Task: estimate the r2SCAN+DMFT at 600 K result for Ag2IrO4 [C2/m].
Answer: relative change in resistivity for a tenfold reduction in the assumed scattering rate 89 %

Task: estimate the r2SCAN+DMFT at 600 K with a fixed double counting result for CuNi2O4 [Fd-3m, no. 227] (double counting: fixed, bands: r2scan, kelvin: 600).
Answer: relative change in resistivity for a tenfold reduction in the assumed scattering rate 42 % and paramagnetic DMFT electronic thermal conductivity at 600 K 6.4 W/m-K